| Formula | Space group | Method | Result |
|---|---|---|---|
| orthorhombic La₅RuAg₂ intermetallic | Pbam | r²SCAN | E_above_hull 9 meV atom⁻¹; cohesive energy 4.23 eV/atom; Fermi-level density of states 0.92 per eV per atom; bare electronic specific heat coefficient γ 17.36 mJ/(mol K²); mass per unit volume 7.03 g/cm3 |
| orthorhombic strontium tin silicide (Sr₃Sn₂Si₂) | Immm | r²SCAN | E_above_hull 89 meV atom⁻¹; cohesive energy 3.58 eV/atom; Fermi-level density of states 0.51 per eV per atom; bare electronic specific heat coefficient γ 8.47 mJ/(mol K²); mass per unit volume 4.44 g/cm3; ΔEf with SOC -0.547 eV/atom |